Calculated properties

ScMgCoPt (F-43m) | r²SCAN | electrons per atom (filled shells, Sc 3d): 2.0 | band centre from the Fermi level (filled shells, Sc 3d): -2.31 eV | electrons per atom (filled shells, Co 3d): 8.0 | band centre from the Fermi level (filled shells, Co 3d): -1.64 eV | electrons per atom (filled shells, Pt 5d): 9.1 | band centre from the Fermi level (filled shells, Pt 5d): -3.65 eV
Sc2MgCu2 (P4/mbm) | r²SCAN | interband ε2 (0.5 eV): 62 | interband ε2 (0.75 eV): 47 | interband ε2 (1 eV): 38 | interband ε2 (1.25 eV): 26 | interband ε2 (1.5 eV): 14 | interband ε2 (2 eV): 15
hexagonal RbMgF3 (P63/mmc), F vacancy, site 6h at 0.52 0.04 0.25, in the growth that favours it most | r²SCAN with HSE06 band edges (remark: further charges may be stable) | formation energy with Fermi level at valence band top (charge +1): -5.96 eV | formation energy with Fermi level at valence band top (charge 0): 1.24 eV | formation energy with Fermi level at valence band top (charge -1): 10.05 eV
Cs3Rb3CaCl8 (R-3m) | r²SCAN+rVV10 | electron density of states mass: 0.52 m_e | effective density of conduction states at 300 K: 9.3e+18 per cm³ | distance to the next conduction band: 0.81 eV | hole mass: 5.0 m_e | hole density of states mass: 14 m_e | effective density of valence states at 300 K: 1.3e+21 per cm³
Ba3Al2S6 (C2/c) | r²SCAN+rVV10 | elastic constant (C11): 98.9 GPa | elastic constant (C12): 20.7 GPa | elastic constant (C13): 17.7 GPa | elastic constant (C22): 75.4 GPa | elastic constant (C23): 28.9 GPa | elastic constant (C33): 54.5 GPa
C4H16N10O6Se (P-1) | r²SCAN+rVV10 | electron density of states mass: 1.5 m_e | effective density of conduction states at 300 K: 4.6e+19 per cm³ | distance to the next conduction band: 0.02 eV | hole mass: 4.1 m_e | hole density of states mass: 3.8 m_e | effective density of valence states at 300 K: 1.9e+20 per cm³
Ca2MgIrO6 (P21/c) | r²SCAN and HSE06 | static dielectric constant: 16.7
a-As30Te26Ge24Se20 | r²SCAN+rVV10 (remark: a learned potential made the glass) | electronic dielectric constant: 12.5 | static dielectric constant: 17.5
NbVS2Se2 (P-3m1) | r²SCAN+rVV10 | calculated band gap: 0.00 eV
Pt5Te8 (P-3m1) | r²SCAN+rVV10 | formation energy: -0.32 eV per atom
TiVInC (P-6m2) | r²SCAN | colour CIELAB (L*): 76 | colour CIELAB (a*): -3 | colour CIELAB (b*): 1 | colour CIELAB (C*): 3
Ta3S2 (Aem2) | r²SCAN | mean phonon frequency: 214 cm-1 | Debye temperature of the mean phonon frequency: 411 K | widest phonon gap: 31 cm-1 | zero point energy: 39.9 meV/atom | isochoric specific heat at 298 K: 0.185 J/(g K)
Ba4AgAuI2 (P2/m) | r²SCAN+rVV10 | field gradient Vzz (Ag): -0.94 ×10²¹ V/m² | field gradient's asymmetry (Ag): 0.21
Si3PS (C2/m) | r²SCAN+rVV10 | volume: 21.0 Å³ per atom
Ba2SrZn3F12 (R-3m) | r²SCAN | bulk modulus: 70 GPa
monoclinic As2Te3(001) on cubic HfO2(111) | r²SCAN+rVV10 | work of separation: 0.35 J/m² | shortest distance across: 1.84 Å | interface dipole: 0.15 eV